DFT (r2SCAN) gives TiTa4Mo5 (P4/mmm, no. 123) a shortest Ti–Mo bond length of 2.76 angstrom and a shortest Ta–Mo bond length of 2.77 angstrom.
DFT (r2SCAN) gives V2RhGa (Pmmn) a nearest-neighbour V–V distance of 2.50 angstrom and a shortest Rh–Ga bond length of 2.56 angstrom.
DFT (r2SCAN) predicts that Sr2CoN2 (C2/m, no. 12) has a shortest Co–N bond length of 1.81 angstrom and a shortest Sr–N bond length of 2.50 angstrom.
r2SCAN+rVV10 predicts that InGa2PaCl8 (P2/m, no. 10) has a shortest Pa–Cl bond length of 2.52 angstrom, a shortest Ga–Cl bond length of 2.62 angstrom and a shortest In–Cl bond length of 3.12 angstrom.